Computed values

Cu2MgGeSe4 (space group Pc) by r²SCAN+rVV10 => magnetic moment per formula unit 0.00 μB
spinel V3O4 by r2SCAN (remark: the magnetic order is undecided) => magnetic moment 0.00 μB per formula unit
IrSrH7 (space group P21212, No. 18) by r²SCAN+rVV10 => total magnetic moment 0.00 μB/formula unit
Li3AgS2 (space group Ibam) by r²SCAN+rVV10 => net magnetic moment 0.00 μB/formula unit
Ga13Nb5 (space group Cmmm, No. 65) by r2SCAN => magnetic moment per formula unit 0.00 μB
HgCaOBr2 (space group P21/m, No. 11) by r2SCAN => M_tot 0.00 μB per formula unit
RuLiF6 (space group P312, No. 149) by PBEsol+U (remark: another spin order may be lower) => total spin moment 3.00 μB/formula unit
YLiGe (space group P-62m, No. 189) by r2SCAN => net magnetic moment 0.00 μB per formula unit
TiAg2Au (space group Fmmm) by BEEF-vdW (remark: another spin order may be lower) => net magnetic moment 1.01 μB/formula unit
ZnFe6Ge (space group P4/mmm, No. 123) by BEEF-vdW (remark: another spin order may be lower) => net moment per formula unit 14.10 μB
cubic double perovskite CoFeSr2O6 by PBE+U => net magnetic moment 6.33 μB per formula unit
YCa2O3 (space group I4/mmm, No. 139) by r²SCAN+rVV10 => total spin moment 0.00 μB/formula unit
Cd4Te6O13Cl6 (space group P-1, No. 2) by r²SCAN+rVV10 => total magnetic moment 0.00 μB per formula unit
Co13Ni16 (space group I-43m) by r2SCAN => magnetic moment 35.32 μB/formula unit
Ga5La3GeO14 (space group P3, No. 143) by r2SCAN => magnetic moment 0.00 μB/formula unit
HfAl39N40 (space group Cm, No. 8) by r2SCAN (remark: the magnetic order is undecided) => magnetic moment 1.00 μB/formula unit
Cu3SrAs2 (space group C2/m, No. 12) by r²SCAN+rVV10 => total magnetic moment 0.00 μB/formula unit
FeCuLiF6 (space group C2, No. 5) by r²SCAN+U => magnetic moment 4.00 μB per formula unit
CoMn2H5 (space group I4mm, No. 107) by r2SCAN => magnetic moment 0.00 μB/formula unit
KAu2Al2 (space group I4/mmm) by PBE => total spin moment per formula unit 0.00 μB
RhAgS2 (space group P21/m, No. 11) by r2SCAN => total magnetic moment per formula unit 0.00 μB
ZrPdF8 (space group Cccm, No. 66) by r²SCAN+rVV10 => total spin moment 0.00 μB per formula unit
MoTa2Sr3O9 (space group P-3m1, No. 164) by r²SCAN+U => magnetic moment per formula unit 2.00 μB
PdCd2 (space group Pnma) by LDA => magnetic moment 0.00 μB per formula unit